Computed values

formula & space group & functional & remark & result \\
\hline
PtSnTe & Pca2$_{1}$ & r2SCAN+rVV10 & - & magnetic moment per formula unit 0.00 μB \\
Mn$_{2}$AlSi & P4/mmm & LDA+SOC & another spin order may be lower & total spin moment per formula unit 2.35 μB \\